chalcopyrite MgSiAs2 (I-42d), temperature: 300 by GGA-PBEsol -> largest eigenvalue of the κl tensor at 300 K (Peierls–Boltzmann equation, DFT-PBEsol) 11.78 W m⁻¹ K⁻¹, average lattice thermal conductivity of the isotopically pure crystal at 300 K (BTE, PBEsol) 11.60 W m⁻¹ K⁻¹, 4ph share of the total scattering rate of heat-carrying phonons in a PBEsol phonon BTE calculation at 300 K 12.6 %, phonon mean free path at 50% cumulative lattice thermal conductivity at 300 K (BTE, PBEsol) 133.5 nm, a-axis lattice thermal conductivity at 300 K (BTE, PBEsol) 11.78 W m⁻¹ K⁻¹, lattice thermal conductivity along the b axis at 300 K from the Boltzmann transport equation with PBEsol 11.78 W m⁻¹ K⁻¹
Ba2Al2O5 (Pbca), temperature: 300 by GGA-PBEsol -> largest eigenvalue of the κl tensor at 300 K (Peierls–Boltzmann equation, DFT-PBEsol) 1.83 W m⁻¹ K⁻¹, average lattice thermal conductivity of the isotopically pure crystal at 300 K (BTE, PBEsol) 1.42 W m⁻¹ K⁻¹, 4ph share of the total scattering rate of heat-carrying phonons in a PBEsol phonon BTE calculation at 300 K 13.2 %, phonon mean free path at 50% cumulative lattice thermal conductivity at 300 K (BTE, PBEsol) 9.0 nm, a-axis lattice thermal conductivity at 300 K (BTE, PBEsol) 1.83 W m⁻¹ K⁻¹, lattice thermal conductivity along the b axis at 300 K from the Boltzmann transport equation with PBEsol 0.81 W m⁻¹ K⁻¹